Computed values

Within r²SCAN, Li2SrCr2Se5 (P-1) is found to have a volume of the conventional unit cell of 1291 Å³ and a number of formula units Z of 6.
TiMo (Cmmm, No. 65) was studied in PBEsol, where its volume of the conventional unit cell (4 atoms) equals 61.58 Å³.
Ba2InSbTe5 (Pnma) was studied in r²SCAN, where its volume of the conventional unit cell equals 1336 Å³ and its number of atoms in the cell equals 36.
Within r²SCAN, PbHfO3 (Imma) is found to have a volume of the conventional unit cell of 276.0 Å³ and a number of atoms in the cell of 20.
TaNS (R$\bar{3}$m, No. 166) was studied in rev-vdW-DF2, where its volume of the conventional unit cell (hexagonal axes, Z = 6) equals 279.2 Å³.
Within PBEsol, Ga$_4$InAl$_2$N$_7$ (R3m, No. 160) is found to have a volume of the conventional unit cell (hexagonal axes) of 399.9 Å³, a number of formula units Z of 3 and a volume per atom of 9.521 Å³.
Mn2Fe3Pt2Ni3 (P4/mmm) was studied in r²SCAN (remark: doubtful), where its volume of the conventional unit cell equals 127.9 Å³ and its number of formula units Z equals 1.
Within rev-vdW-DF2, ZrTe$_5$ (Cmcm, No. 63) is found to have a volume of the conventional unit cell (24 atoms) of 803.1 Å³.
β-InSe (P63/mmc) was studied in rev-vdW-DF2, where its volume of the conventional unit cell (8 atoms) equals 240.6 Å³ and its volume per atom equals 30.08 Å³.
Within r²SCAN, BiRuO4 (P21/c) is found to have a volume of the conventional unit cell (24 atoms) of 302.6 Å³.
LaRu$_2$Si$_2$ (I4/mmm, No. 139) was studied in PW91, where its volume of the conventional unit cell equals 180.2 Å³, its number of formula units Z equals 2 and its volume per atom equals 18.02 Å³.
Within PBEsol, K2ZnO2 (Immm) is found to have a volume of the conventional unit cell of 174.2 Å³ and a number of formula units Z of 2.
Within r2SCAN+rVV10, Cs$_2$CuSbSe$_4$ (Fddd, No. 70) is found to have a volume of the conventional unit cell (64 atoms) of 2127 Å³.
CsLiWO$_4$ (I$\bar{4}$, No. 82) was studied in HSE06, where its volume of the conventional unit cell (Z = 2) equals 293.6 Å³ and its volume per atom equals 20.97 Å³.
Within PBE, NiSnSe (P2$_1$3, No. 198) is found to have a volume of the conventional unit cell of 228.1 Å³ and a number of formula units Z of 4.
Within PBE, chalcopyrite AgAlTe$_2$ is found to have a volume of the conventional unit cell of 503.5 Å³ and a number of atoms in the cell of 16.
Ag$_2$CuAsO$_4$ (P1, No. 1) was studied in PBEsol, where its volume of the conventional unit cell (8 atoms) equals 105.8 Å³.
Mo$_2$SSe$_2$Te (Cm, No. 8) was studied in PET-OMat-S+D3(BJ) (machine-learned potential), where its volume of the conventional unit cell equals 245.4 Å³ and its number of formula units Z equals 2.
NbIrCuAl (F$\bar{4}$3m, No. 216) was studied in r²SCAN, where its volume of the conventional unit cell equals 233.8 Å³ and its number of formula units Z equals 4.
W$_2$SiN (P2, No. 3) was studied in HSE06, where its volume of the conventional unit cell (Z = 1) equals 50.85 Å³.
Within r2SCAN+rVV10, RbIn2Sn2Br7 (Imm2) is found to have a volume of the conventional unit cell of 881.0 Å³ and a number of formula units Z of 2.
Ta$_3$In$_5$Pb$_2$Bi$_5$ (P4/nmm, No. 129) was studied in PBEsol, where its volume of the conventional unit cell (Z = 2) equals 825.6 Å³ and its volume per atom equals 27.52 Å³.
Within r2SCAN+D4, GeS (Cmcm, No. 63) is found to have a volume of the conventional unit cell (Z = 80) of 3893 Å³ and a volume per atom of 24.33 Å³.
Within RPBE, RuCuAl (F-43m) is found to have a volume of the conventional unit cell of 186.3 Å³ and a number of atoms in the cell of 12.
Ca$_3$MgGa (Cmcm, No. 63) was studied in r²SCAN, where its volume of the conventional unit cell (Z = 4) equals 601.2 Å³.
Within r²SCAN, BaHgIn3 (I4mm) is found to have a volume of the conventional unit cell (10 atoms) of 294.5 Å³ and a volume per atom of 29.45 Å³.
Hg3SSeTe (Imm2, no. 44) was studied in PET-OMat-S (machine-learned potential), where its volume of the conventional unit cell equals 377.4 Å³ and its number of atoms in the cell equals 12.
Within EAM (force field), Cu3Ni (Fm-3m) is found to have a volume of the conventional unit cell of 198.3 Å³ and a number of formula units Z of 4.
garnet-type Ca$_3$Ga$_2$Ge$_3$O$_{12}$ was studied in r²SCAN, where its volume of the conventional unit cell (Z = 8) equals 1840 Å³ and its volume per atom equals 11.50 Å³.
Within r2SCAN+SOC, WTi5N3 (P3m1) is found to have a volume of the conventional unit cell of 111.1 Å³ and a number of atoms in the cell of 9.
Ta$_4$NiSi (P4/mcc, No. 124) was studied in r²SCAN, where its volume of the conventional unit cell equals 189.1 Å³ and its number of formula units Z equals 2.
InBN$_2$ (Pmmn, No. 59) was studied in rev-vdW-DF2, where its volume of the conventional unit cell (8 atoms) equals 90.78 Å³ and its volume per atom equals 11.35 Å³.